Calculated properties

| Compound | Space group | Case | measured | Functional | Remark | Result |
|---|---|---|---|---|---|---|
| Pd3Au | I4/mmm | - | - | r²SCAN | - | volume 15.5 Å³ per atom |
| GaSiAsS | P3m1 | - | - | r2SCAN+rVV10 | - | mean on site force constant (Ga) 166 N/m; mean on site force constant (Si) 221 N/m; mean on site force constant (As) 177 N/m; mean on site force constant (S) 141 N/m |
| YZnSbO | P4/nmm | - | - | mBJ | - | mean electron effective mass 0.92 electron masses |
| In$_{4}$LaSr | Imm2 | - | - | r²SCAN | - | field gradient Vzz (Sr) 0.94 ×10²¹ V/m²; field gradient's asymmetry (Sr) 0.92; quadrupole coupling size (Sr) 6.94 MHz; highest NQR line (Sr) 1.07 MHz; field gradient Vzz (La) -1.89 ×10²¹ V/m²; field gradient's asymmetry (La) 0.41 |
| PbFCl-type LaSeF | P4/nmm | - | - | r²SCAN | - | energy above hull 8 meV/atom; cohesive energy 5.78 eV/atom; density 6.35 g/cm³ |
| Ba4Nb2O9 | P63/m | - | - | Meep, on r2SCAN with the gap of HSE06 | - | efficiency of a flat lens's zone at 532 nm 25 % |
| Ga$_{2}$InCdSr | I$\bar{4}$m2 | - | - | r²SCAN | - | field gradient Vzz (Sr) 2.24 ×10²¹ V/m²; field gradient's asymmetry (Sr) 0.00; quadrupole coupling size (Sr) 16.5 MHz; highest NQR line (Sr) 2.75 MHz; field gradient Vzz (Cd) -7.05 ×10²¹ V/m²; field gradient's asymmetry (Cd) 0.00 |
| HfTi3Ru4 | Pmmm | - | - | r²SCAN | - | shear modulus 114 GPa; Young's modulus 292 GPa; Poisson ratio 0.28; density 10 g/cm³; hydrostatic bulk modulus 222 GPa; universal anisotropy index 0.36 |
| Nb$_{2}$Ba$_{4}$TeO$_{12}$ | R3m | at 300 K | - | r²SCAN | - | lattice thermal conductivity (a) 2.5 W/(m K); lattice thermal conductivity (b) 2.5 W/(m K); lattice thermal conductivity (c) 1.9 W/(m K) |
| InTl$_{9}$Te$_{6}$ | I4/m | - | - | r2SCAN+rVV10 | - | field gradient Vzz (In) -8.57 ×10²¹ V/m²; field gradient's asymmetry (In) 0.00; quadrupole coupling size (In) 160 MHz; highest NQR line (In) 26.7 MHz |
| GaMn$_{6}$V$_{5}$ | Immm | - | - | r²SCAN | - | density 6.77 g/cm³ |
| CdO | I4/mcm | neutral missing cadmium atom, Cd-rich | - | r²SCAN | - | unrelaxed formation energy 5.60 eV; change of net moment 0.0 μB |
| CdAg$_{2}$GeTeSe$_{3}$ | Cm | interstitial hydrogen | - | r2SCAN+rVV10 with HSE06 band edges | - | transition level above valence band (+1/0) 0.69 eV; transition level below conduction band (+1/0) 0.01 eV |
| AuMnO$_{3}$ | P2$_{1}$/m | - | - | r2SCAN+U | - | highest phonon frequency 766 cm-1; mean phonon frequency 372 cm-1; Debye temperature of the mean phonon frequency 715 K; widest phonon gap 25 cm-1; zero point energy 69.3 meV/atom; isochoric specific heat at 298 K 0.310 J/(g K) |
| CaGaGe | P63/mmc | holes | - | r2SCAN + spin-orbit coupling | The undoped crystal's own electrons and holes change the coefficient by 10 μV/K or more up to 10²¹ per cm³ at 300 K, up to 10²¹ at 600 K and up to 10²¹ at 900 K, and the second set's often at heavier doping and lower temperature too. Those values, of which some even have their sign reversed, hang on the overlap, and on giving electrons and holes the same relaxation time. r2SCAN can close a real gap. HSE06 gives these bands no gap | Seebeck coefficient at 600 K (doping 1e+18 per cm³) -34 μV/K; Seebeck coefficient at 600 K (doping 1e+19 per cm³) -34 μV/K; Seebeck coefficient at 600 K (doping 1e+20 per cm³) -33 μV/K; Seebeck coefficient at 600 K (doping 1e+21 per cm³) -23 μV/K |
| AlPdU | P$\bar{6}$2m | - | - | PBEsol | - | formation energy -0.28 eV per atom |
| InSiAs | Imm2 | - | - | DD-RSH-CAM with spin-orbit coupling | - | calculated band gap 1.06 eV |
| Zr$_{2}$YTe$_{3}$ | Cm | - | - | r2SCAN+rVV10 | - | volume 25.6 Å³ per atom |
| VMg$_{2}$F$_{6}$ | P4$_{2}$/mnm | - | - | r2SCAN+U | - | electron mass (in the ab plane) 0.57 m_e; electron mass (along c) 0.52 m_e |
| monolayer SnS/HfSiS interface | - | - | - | r2SCAN+rVV10 with HSE06 band edges | this method failed a lab check: a barrier's change between two contacts, against spectra | electron barrier 1.58 eV; hole barrier 0.562 eV |
| AlRuSr$_{2}$O$_{6}$ | Fm$\bar{3}$m | - | - | LDA | not the ground state | calculated band gap 0.00 eV |
| In$_{2}$Ag$_{2}$MgSr | P$\bar{3}$m1 | - | - | PET-MAD-S 1.6 (machine-learned potential) | - | formation energy -0.33 eV per atom |
| HgGdCsSe$_{3}$ | Cmcm | on the r2SCAN+rVV10 structure | band gap 2.54 eV (orthorhombic, single crystal, (010) face) | r2SCANh | - | calculated band gap 2.41 eV |
| Sn$_{4}$Ni$_{3}$ | R$\bar{3}$m | - | - | r²SCAN | - | colour CIELAB (L*) 79; colour CIELAB (a*) 1; colour CIELAB (b*) -1; colour CIELAB (C*) 2 |
| VTa$_{3}$Se$_{6}$ | P6$_{3}$22 | - | - | r2SCAN+rVV10 | - | volume 19.9 Å³ per atom |
| CsAuTeSe2 | C2/c | - | - | PBEsol | - | formation energy -0.46 eV per atom |
| LiRh | P-6m2 | - | - | r²SCAN | - | largest spin moment within a sphere 0.36 μB |
| Ti$_{2}$GeSi$_{2}$ | Immm | on the lattice of Ti2PtSi2 | - | HSE06 | - | calculated band gap 0.00 eV |
| Hf5Sn3 | P63/mcm | - | - | r²SCAN | - | density 11.87 g/cm³; energy above competing phases -24 meV/atom; cohesive energy 5.63 eV/atom; states at Fermi level 0.45 per eV per atom |
| Pd12In3Ge | P4/mmm | - | - | r²SCAN | - | plasma frequency 3.85 eV; rms Fermi velocity 3.60 ×10⁵ m/s; resistivity times mean free path 14.0 ×10⁻¹⁶ Ω m²; lowest plasma frequency 3.44 eV; highest plasma frequency 4.05 eV; resistivity times mean free path along best axis 13.2 ×10⁻¹⁶ Ω m² |
| Ni$_{4}$Ir(101) | I4/m | 9.0 Å film | - | LDA | doubtful | work function 4.90 eV |
| La6Ge2SeS3 | C2/m | - | - | r2SCAN+rVV10 | - | formation energy -1.97 eV per atom |